compound & space group & system & theory & result & measured \\
\hline
Li2AlF5 & Immm & - & r²SCAN & volume 10.9 Å³/atom & - \\
TeZn & - & +2% [111] uniaxial strain & GGA-PBEsol & bulk modulus 49 GPa & unstrained TeZn (zincblende, F-43m): bulk modulus = 51 GPa \\
Y2Os3Be & R-3m & - & r²SCAN & width of the hyperbolic range of photon energy 0.00 eV; chroma C* 5; lightness L* 82; redness a* 3; yellowness b* 4; least plasma energy over polarisations 3.54 eV & - \\
CaLi2Te2 & P-3m1, #164 & - & r²SCAN & net moment 0.00 μB/atom & - \\